crystal & space group & functional & linear thermal expansion coefficient αc at 300 K calculated with a machine learning interatomic potential [ppm/°C] & experimental value \\
\hline
V5B3C & Cmcm & a learned potential, quasi-harmonic to first order, on a structure that the potential relaxed and DFT didn't & 3.7 & - \\
YPdSi & Pnma & a learned potential, quasi-harmonic to first order, on a structure that the potential relaxed and DFT didn't & 9.9 & - \\
TbRh2P2 & P4/nmm & a learned potential, quasi-harmonic to first order, on a structure that the potential relaxed and DFT didn't & 4.5 & - \\
BaCu4Sb12 & Im-3 & a learned potential, quasi-harmonic to first order, on a structure that the potential relaxed and DFT didn't & 13.9 & - \\
TiTa4C5 & I4/m & PET-OMAD, quasi-harmonic to first order, on a structure that the potential relaxed and DFT didn't & 7.0 & - \\
PrPd2Hg4In3 & I4/mmm & a learned potential, quasi-harmonic to first order, on a structure that the potential relaxed and DFT didn't & 11.4 & - \\
LuZrCo2Si6 & Amm2 & a learned potential, quasi-harmonic to first order, on a structure that the potential relaxed and DFT didn't & 5.9 & - \\
chromium aluminum carbide MAX phase & - & a learned potential, quasi-harmonic to first order, on a structure that the potential relaxed and DFT didn't & 6.7 & linear thermal expansion coefficient = 11.7 10⁻⁶/K (211 MAX phase, along c, high-temperature diffraction) \\
Y2ScIr & Pnma & a learned potential, quasi-harmonic to first order, on a structure that the potential relaxed and DFT didn't & 2.3 & - \\
Zr5CoPb3 & P63/mcm & a learned potential, quasi-harmonic to first order, on a structure that the potential relaxed and DFT didn't & 17.6 & - \\
Y2Os3Al7Si2 & Cmcm & a learned potential, quasi-harmonic to first order, on a structure that the potential relaxed and DFT didn't & 6.5 & - \\
Mo2CoGa2B2 & Cmmm & a learned potential, quasi-harmonic to first order, on a structure that the potential relaxed and DFT didn't & 10.6 & - \\
Pd5H4 & I4/m & PET-OMAD, quasi-harmonic to first order, on a structure that the potential relaxed and DFT didn't & 11.8 & - \\
PaRh2In & Fm-3m & PET-MAD, quasi-harmonic to first order, on a structure that the potential relaxed and DFT didn't & 12.0 & - \\
VPdAu & Pnma & a learned potential, quasi-harmonic to first order, on a structure that the potential relaxed and DFT didn't & 11.7 & - \\
KPd5P3 & Cmcm & a learned potential, quasi-harmonic to first order, on a structure that the potential relaxed and DFT didn't & 15.5 & - \\